Simulation summary

Q: What does r²SCAN give for Zn4Ni2Ca (I4/mmm)?
A: The reflectance (450 nm) is 47 %, the reflectance (550 nm) is 44 %, the reflectance (633 nm) is 51 % and the reflectance (650 nm) is 51 %.

Q: What does r²SCAN give for CuMgCa (P21/c)?
A: The plasma frequency is 3.98 eV, the rms Fermi velocity is 5.24 ×10⁵ m/s, the resistivity times mean free path is 17.6 ×10⁻¹⁶ Ω m², the lowest plasma frequency is 3.58 eV, the highest plasma frequency is 4.56 eV and the resistivity times mean free path along best axis is 14.3 ×10⁻¹⁶ Ω m².

Task: estimate the r2SCAN+rVV10 result for ZrF (zirconium monofluoride) (R-3m).
Answer: field gradient Vzz (Zr) 3.86 ×10²¹ V/m², field gradient's asymmetry (Zr) 0.00, quadrupole coupling size (Zr) 16.4 MHz, highest NQR line (Zr) 4.92 MHz, field gradient Vzz (F) -2.10 ×10²¹ V/m² and field gradient's asymmetry (F) 0.00

Task: estimate the PBEsol result for MnRu2 (P-3m1) (remark: not the ground state).
Answer: lowest optical phonon at the zone centre (negative if imaginary) -74.34 cm⁻¹

Task: estimate the MACE-MPA-0 (machine-learned potential) result for YNiAs (P63/mmc).
Answer: energy of formation -1.07 eV per atom

Q: What does r²SCAN give for the 121Sb Mössbauer spectrum of CuPtSbO6 (C2/c)?
A: The isomer shift against InSb (Sb) is 6.52 mm/s, the quadrupole coupling (Sb) is -3.73 mm/s, the field gradient Vzz (Sb) is 8.51 ×10²¹ V/m² and the field gradient's asymmetry (Sb) is 0.02.

Task: estimate the PET-OMat-S (machine-learned potential) result for Mg5S2SeTe2 (R3m).
Answer: lowest optical phonon at the zone centre (negative if imaginary) 27.33 cm⁻¹

Task: estimate the r2SCAN+rVV10 result for NpZnBr6 (P-31m).
Answer: computed least direct gap 1.53 eV and computed band gap with spin-orbit coupling 1.49 eV

Q: What does r2SCAN shifted to the HSE06 gap + SOC give for HgPoCl (C2/m)?
A: The computed onset above band gap is 0.20 eV, the onset of direct absorption at 10 per μm is 0.85 eV, the direct absorption at 589 nm is 28 per μm and the efficiency of an ideal solar cell 0.5 μm thick by direct absorption is 17.2 %.

Q: What does HSE06 give for Sc2SeS (P63/mmc)?
A: The computed band gap is 0.00 eV.

Task: estimate the r²SCAN result for AlMnSm3S7 (P63) (temp. 600 K).
Answer: lattice thermal conductivity (a) 0.93 W/(m K), lattice thermal conductivity (b) 0.93 W/(m K) and lattice thermal conductivity (c) 1.3 W/(m K)

Q: What does r²SCAN give for the (001) surface of Mg13Co (C2/m) (ending in half a plane of Mg over Mg and 2 Mg)?
A: The tensile surface stress averaged over directions is 0.7 N/m.

Q: What does r2SCAN+U+rVV10 give for VNaBr4 (P-1)?
A: The hole mass (at 6° from the normal to the bc plane) is 1.4 m_e, the hole mass (at 6° from c) is 5.9 m_e and the hole mass (at 2° from b) is 9.0 m_e.

Q: What does r²SCAN give for Ti3MoAl2 (Cmmm) (-1.5% biaxial strain in the (100) plane)?
A: The longest distance from Mo to its first shell of neighbours is 2.722 Å and the strain normal to the (100) plane is 0.917 %.

Task: estimate the r²SCAN result for Cu4Pt5Ni (P4/mmm).
Answer: states at Fermi level with spin-orbit coupling 0.75 per eV per atom and cohesive energy with spin-orbit coupling 4.73 eV/atom

Task: estimate the r²SCAN result for PdSc2Si2 (C2/m).
Answer: elastic constant (C11) 193 GPa, elastic constant (C12) 101 GPa, elastic constant (C13) 78.4 GPa, elastic constant (C22) 202 GPa, elastic constant (C23) 69.9 GPa and elastic constant (C33) 212 GPa

Task: estimate the r²SCAN result for CuNiCsH6 (P312).
Answer: energy above hull 39 meV/atom, cohesive energy 2.69 eV/atom and density 3.98 g/cm³

Q: What does r²SCAN give for LaGaGe (Cc)?
A: The mean interband ε2 from 800 to 2500 nm is 36.

Q: What does r²SCAN give for Ga4Y (Imma)?
A: The elastic constant (C44) is 38.6 GPa, the elastic constant (C55) is 25.6 GPa and the elastic constant (C66) is 48.8 GPa.

Task: estimate the r²SCAN result for the (107) surface of GdSi2 (I41/amd).
Answer: work function 3.91 eV

Q: What does r2SCAN+rVV10 give for CsNiS (C2/m)?
A: The daylight through a 10 nm film is 76 %, the width of hyperbolic range is 0.95 eV and the mean interband ε2 from 800 to 2500 nm is 3.0.

Task: estimate the r²SCAN result for In2Au3Li3 (R3m).
Answer: interband ε2 (0.5 eV) 96, interband ε2 (0.75 eV) 62, interband ε2 (1 eV) 39, interband ε2 (1.25 eV) 23, interband ε2 (1.5 eV) 14 and interband ε2 (2 eV) 13

Task: estimate the r²SCAN result for Al2BaGe2 (I4/mmm).
Answer: plasma energy 2.1 eV, root mean square Fermi speed 0.44 ×10⁶ m/s, states of both spins at Fermi level 0.21 per eV per atom, electron phonon coupling lambda 0.35, transport electron phonon coupling 0.38 and phonon energy below which half of the transport coupling lies 13 meV

Q: What does r2SCAN, from the Fermi surface give for AlPtLa (Pnma)?
A: The mean plasma frequency is 2.58 eV.